DFT results

Q: What does r2SCAN meta-GGA give for BiRhTiO6 (space group P312)?
A: The cell volume V is 105.9 Å³ and the number of formula units Z is 1.

Q: What does DFT (PBEsol) give for NbWSi4 (space group P4/mmm, tetragonal)?
A: The unit-cell volume (Z = 1) is 83.30 Å³.

Q: What does r2SCAN+U give for Sn3Mn2O8 (space group C2/m, monoclinic)?
A: The unit cell volume is 338.3 Å³ and the number of formula units Z is 2.

Q: What does SevenNet-0 (machine-learned potential) give for MgGeP2 (space group P-4m2)?
A: The unit cell volume is 90.11 Å³ and the number of formula units Z is 1.

Task: estimate the r2SCAN meta-GGA result for AlPtSc (space group Pnma, orthorhombic).
Answer: unit-cell volume 209.3 Å³, number of formula units Z 4 and volume per atom 17.44 Å³

Task: estimate the r2SCAN meta-GGA result for Nb2Zr3Si3O (space group P63/mcm, hexagonal).
Answer: cell volume (Z = 2) 283.1 Å³ and volume per atom 15.73 Å³

Task: estimate the OFR2 result for AlCo7 (space group Fm-3m, cubic).
Answer: volume of the unit cell 342.6 Å³, number of atoms in the cell 32 and volume per atom 10.71 Å³

Q: What does optB88-vdW give for Hf2InC MAX phase (space group P63/mmc)?
A: The cell volume V (8 atoms) is 141.5 Å³.

Task: estimate the r2SCAN meta-GGA result for AlZn2AuSr (space group I4mm, tetragonal).
Answer: cell volume 210.3 Å³ and number of formula units Z 2

Task: estimate the r2SCAN meta-GGA result for Er3SmLi4Se8 (space group R-3m, rhombohedral).
Answer: conventional cell volume (hexagonal axes, 48 atoms) 1106 Å³

Q: What does PET-OMat-S (machine-learned potential) give for TaAs (space group I41md)?
A: The unit cell volume is 141.1 Å³ and the number of atoms in the cell is 8.

Task: estimate the HSE06 hybrid DFT result for SrAg3Ga2 (space group P6/mmm).
Answer: conventional cell volume 128.3 Å³, number of atoms in the cell 6 and volume per atom 21.39 Å³

Q: What does PET-OMat-S+D3(BJ) (machine-learned potential) give for Ti2PtNiSi2 (space group R3m)?
A: The unit cell volume (hexagonal axes) is 275.4 Å³, the number of formula units Z is 3 and the volume per atom is 15.30 Å³.

Q: What does DFT (PBEsol) give for A15 AuV3?
A: The unit cell volume (Z = 2) is 111.2 Å³.

Q: What does PBE+U give for Mn2TbBaO5 (space group P4/nmm, tetragonal)?
A: The unit-cell volume is 245.2 Å³, the number of atoms in the cell is 18 and the volume per atom is 13.62 Å³.

Task: estimate the DFT (PBE) result for orthorhombic PtSi.
Answer: volume of the unit cell 123.0 Å³, number of atoms in the cell 8 and volume per atom 15.37 Å³

Q: What does r2SCAN+rVV10 give for C2H12B2N2 (space group P21/c, monoclinic)?
A: The volume of the unit cell (36 atoms) is 256.5 Å³ and the volume per atom is 7.124 Å³.

Q: What does r2SCAN+rVV10 give for Ce2H3N3 (space group Pm, monoclinic)?
A: The cell volume V is 95.36 Å³ and the number of atoms in the cell is 8.

Q: What does r2SCAN meta-GGA give for Fe11Mn9Ge12 (space group Amm2, orthorhombic)?
A: The volume of the conventional unit cell (64 atoms) is 857.0 Å³.

Q: What does r2SCAN+rVV10 give for Mg6Ca15Sb4As2S12 (space group C2/m, monoclinic)?
A: The cell volume is 1894 Å³ and the number of formula units Z is 2.

Task: estimate the r2SCAN meta-GGA result for CaMg2(CO3)3 (space group Cc).
Answer: unit cell volume 630.6 Å³ and number of formula units Z 4

Task: estimate the HSE06 hybrid DFT result for Ir4BiSb3Se4 (space group R3).
Answer: unit-cell volume (hexagonal axes, 36 atoms) 721.1 Å³

Task: estimate the PET-MAD-S 1.6 (machine-learned potential) result for AlIn3N3As (space group R3m, rhombohedral).
Answer: volume of the unit cell (hexagonal axes, 24 atoms) 403.0 Å³

Task: estimate the r2SCAN meta-GGA result for CoZn2Ga2 (space group Pn-3m).
Answer: volume of the unit cell (Z = 2) 161.9 Å³